First-principles data

We ran optB88-vdW on a sheet of TiSnSe4 [P2/m] (2 layers) (remark: doubtful: the cells may differ in a second way, such as a distortion that only some of them made, so their differences needn't come from the stated change) and found that its cleaving energy is 0.38 J/m^2. When a sheet of Sn2S3Se is calculated with GGA-PBE (remark: doubtful), the ionization potential is 6.57 eV. We ran r2SCAN meta-GGA on Pt<sub>2</sub>Cu<sub>2</sub>Ga [I4/mmm, No. 139] and found that its density ρ is 14.47 g/cm³, its decomposition energy (negative if stable) is 69 meV/atom, its E<sub>coh</sub> per atom is 4.76 eV per atom and its total DOS at the Fermi energy is 0.209 per eV per atom. When ZrTi<sub>2</sub>Fe<sub>3</sub> [P6<sub>3</sub>/mmc, No. 194] is calculated with r2SCAN meta-GGA, the V/N is 15.2 Å^3/atom. We ran r²SCAN+U on Fe<sub>2</sub>AuF<sub>3</sub> [C2, No. 5] and found that its density ρ is 5.03 g/cm³. When Sr<sub>3</sub>Sc<sub>2</sub>O<sub>5</sub>Cl<sub>2</sub> [I4/mmm, No. 139] is calculated with r²SCAN+rVV10, the density ρ is 4.25 g/cm³, the decomposition energy (negative if stable) is -2 meV/atom and the E<sub>coh</sub> per atom is 6.03 eV per atom. We ran GGA-PBEsol on ordered AlAs<sub>0.25</sub>Sb<sub>0.75</sub> [P-4m2, No. 115] and found that its lowest optical-branch frequency at the BZ center (negative for an imaginary mode) is 55.34 cm^-1. We ran r2SCAN meta-GGA on BaMn<sub>2</sub>P<sub>2</sub> [P-3m1, No. 164] and found that its formation energy is -0.94 eV per atom.